| compound | system | theory | remark | Hubbard correlation energy U_eff of the center with charge +2 [eV] | Hubbard correlation energy U_eff of the center with charge +1 [eV] |
|---|---|---|---|---|---|
| amorphous Al₄₀O₆₀ (at.%) | iron interstitial, mean across sites | HSE06 hybrid DFT | this method failed its lab check; a learned potential made the glass | 2.66 | 1.12 |